Calculated properties

When NiRe₂O₈·4H₂O (P1̄) is calculated with r2SCAN+U+rVV10, the bulk-to-shear modulus ratio is 1.81, the longitudinal acoustic velocity is 3.07 km s⁻¹, the transverse speed of sound is 1.73 km s⁻¹, the average acoustic velocity is 1.93 km s⁻¹, the Debye temperature is 260 K and the glass limit of κ_lat is 0.74 W/m-K.
When the (110) surface plane of PrSiP₃ (Pna2₁) (terminated by half a layer of P over SiP, Pr, Pr, P, SiP (out of SiP₂) and P, from the bulk band edges) is calculated with r2SCAN (remark: 4f levels left out), the surface ionisation energy is 4.32 eV.
We ran r2SCAN on NbMnAs₂ (Pnma) and found that its niobium 4d occupation number per atom is 4.4, its occupied Nb 4d band centre relative to E_F is -3.09 eV, its manganese 3d occupation number per atom is 5.6, its occupied Mn 3d band centre relative to E_F is -3.22 eV, its arsenic 4s occupation number per atom is 1.6 and its occupied As 4s band centre relative to E_F is -11.93 eV.
We ran PBEsol on Ti₃CrCo₄Si₄ (Pm) and found that its magnetization M is 0.09 μ_B/atom.
We ran r2SCAN on Rb2OsF6 (I4/mmm) and found that its E_f is -2.51 eV atom⁻¹.
When antisite S on the Hg sublattice in Mg₂HgS₃ (Fdd2) is calculated with HSE06 (remark: further charges may be stable), the (2+/1+) thermodynamic transition level above the valence band edge is 0.28 eV, the (2+/1+) thermodynamic transition level below the conduction band edge is 2.46 eV, the (1+/0) thermodynamic transition level above the valence band edge is 0.98 eV, the (1+/0) thermodynamic transition level below the conduction band edge is 1.77 eV, the (0/2−) thermodynamic transition level above the valence band edge is 2.02 eV and the (0/2−) thermodynamic transition level below the conduction band edge is 0.73 eV.
When amorphous Si70Al30 oxynitride with 26% N is calculated with r2SCAN+rVV10 (remark: a learned potential made the glass; this method failed its lab check; its conductivities tend to be low), the Allen-Feldman thermal conductivity at 100 K is 0.462 W/m-K, the Allen-Feldman thermal conductivity at 150 K is 0.694 W/m-K, the Allen-Feldman thermal conductivity at 200 K is 0.866 W/m-K, the Allen-Feldman thermal conductivity at 250 K is 0.992 W/m-K, the Allen-Feldman thermal conductivity at 400 K is 1.22 W/m-K and the Allen-Feldman thermal conductivity at 500 K is 1.30 W/m-K.
When SmBrClF (R3m) is calculated with HSE06 (remark: 4f levels left out), the computed E_g is 5.23 eV.